Calculated properties

compound	symmetry	case	theory	result
tetragonal BaLaCuO2(BO3)	#100	temperature: 300 K	DFT-r2SCAN	median group velocity v_g of the heat carriers in the direction of maximum thermal conductivity 2.1 km s⁻¹; median relaxation time of heat-carrying phonons along the highest-κ direction 3.9 ps
AgBiO2	P21/m	at 300 K	r²SCAN+rVV10	median group velocity v_g of the heat carriers in the direction of maximum thermal conductivity 1.7 km s⁻¹; median relaxation time of heat-carrying phonons along the highest-κ direction 9.0 ps
orthorhombic WO2F2	#63	temperature: 300 K	r²SCAN+rVV10	median group velocity v_g of the heat carriers in the direction of maximum thermal conductivity 2.5 km s⁻¹; median relaxation time of heat-carrying phonons along the highest-κ direction 2.6 ps
TaN	I41md	at 300 K	DFT-r2SCAN	median group velocity v_g of the heat carriers in the direction of maximum thermal conductivity 1.8 km s⁻¹; median relaxation time of heat-carrying phonons along the highest-κ direction 210 ps
orthorhombic SrSbO2Cl	#63	temperature: 300 K	DFT-r2SCAN	median speed of heat-carrying phonons along the lowest-κ direction 1.7 km s⁻¹; median τ of heat-carrying phonons along the direction of lowest κ 15 ps
orthorhombic BaAu2P4	#70	temperature: 300 K	DFT-r2SCAN	median speed of heat-carrying phonons along the lowest-κ direction 1.1 km s⁻¹; median τ of heat-carrying phonons along the direction of lowest κ 18 ps
monoclinic ZnMnSi2O6	#15	temperature: 300 K	r²SCAN+U	median group velocity v_g of the heat carriers in the direction of maximum thermal conductivity 2.7 km s⁻¹; median relaxation time of heat-carrying phonons along the highest-κ direction 5.5 ps
tetragonal MnAs2O4	#135	temperature: 300 K	r²SCAN+U	median group velocity v_g of the heat carriers in the direction of maximum thermal conductivity 2.2 km s⁻¹; median relaxation time of heat-carrying phonons along the highest-κ direction 9.1 ps